According to r²SCAN shifted to the HSE06 gap + spin-orbit coupling, Cs₂PbI₄ (C2/m, monoclinic) has a calculated onset–gap separation (E_onset − E_gap) of 0.17 eV, a threshold energy for direct absorption of 10 per micrometer of 3.05 eV, a direct optical absorption coefficient α at λ = 589 nm of 0.00 per μm and an ideal solar cell efficiency for a 0.5 μm thick absorber with direct absorption only of 8.3 %. At the r²SCAN + spin-orbit coupling level, hole carriers in Ag₂Sc₂HfS₆ (P3̄1m, trigonal) (remark: The undoped crystal's own electrons and holes change the coefficient by 10 μV/K or more up to 10¹⁸ per cm³ at 900 K, and the second set's often at heavier doping and lower temperature too. Those values hang on the gap, and on giving electrons and holes the same relaxation time. r2SCAN usually makes a gap too narrow. HSE06 gives these bands a gap of 1.82 eV) shows a thermopower S with 1e+18 carriers/cm³ at room temperature of 628 μV K⁻¹, a thermopower S with 1e+19 carriers/cm³ at room temperature of 430 μV K⁻¹, a thermopower S with 1e+20 carriers/cm³ at room temperature of 238 μV K⁻¹ and a thermopower S with 1e+21 carriers/cm³ at room temperature of 63 μV K⁻¹. At the r²SCAN level, Sc₃Cu₈In (P3m1, trigonal) shows an interband ε2 at 0.5 eV of 119, an interband ε2 at 0.75 eV of 67, an interband ε2 at 1 eV of 41, an interband ε2 at 1.25 eV of 34, an interband ε2 at 1.5 eV of 26 and an interband ε2 at 2 eV of 18. At the r²SCAN + spin-orbit coupling level, AsS₂ (P2₁, monoclinic) shows an intrinsic thermopower at 900 K with a scattering rate proportional to the density of states of -478 μV K⁻¹. At the HSE06 + spin-orbit coupling level, hole carriers in Nb₂Ru₃Ge₂ (R3m, rhombohedral) shows a thermopower S with 1e+18 carriers/cm³ at 900 K of -11 μV K⁻¹, a thermopower S with 1e+19 carriers/cm³ at 900 K of 440 μV K⁻¹, a thermopower S with 1e+20 carriers/cm³ at 900 K of 311 μV K⁻¹ and a thermopower S with 1e+21 carriers/cm³ at 900 K of 143 μV K⁻¹. At the vdW-DF level, LiYAuTl (F4̄3m, cubic) shows a frequency of the lowest Γ-point optical mode (negative values denote imaginary frequencies) of 96.90 cm⁻¹. At the r²SCAN+rVV10 level, Fd3̄m C(100) on Fm3̄m Cs₂PtCl₆(100), coincidence cell 2 shows a work per unit area to separate the interface into two free surfaces of 0.154 J m⁻², a shortest film–substrate distance of 3.49 Å and an interface dipole Δ of 0.284 eV. According to r²SCAN, cation-ordered rocksalt trilithium niobate (remark: signs depend on the cell's orientation) has a second-harmonic generation coefficient d14 of 0.65 pm/V. According to HSE06, BiTa3O9 (Pc) has a calculated Eg^dir of 4.43 eV, a calculated electronic band gap Eg with SOC included of 4.18 eV, a D_calc of 8.86 g/cm³ and an energy relative to the most stable decomposition products of 19 meV atom⁻¹. At the r²SCAN+U level, AlTi₂O₄ (Fd3̄m, cubic) shows a stabilization energy of the best altermagnetic state over the best non-altermagnetic state of -11.2 meV per magnetic atom. According to r²SCAN + spin-orbit coupling, Ag2SnGeS4 (Pmn21) has an intrinsic Seebeck coefficient along the a axis at 900 K of 325 μV K⁻¹, an intrinsic Sbb(900 K) of 379 μV K⁻¹ and a Seebeck coefficient along c at zero doping and T = 900 K of -857 μV K⁻¹. At the HSE06 level, InHfSbO₆ (P3̄1c, trigonal) shows a calculated Eg^dir of 3.97 eV, a calculated electronic band gap Eg with SOC included of 3.98 eV and a calculated direct band gap with SOC of 3.98 eV.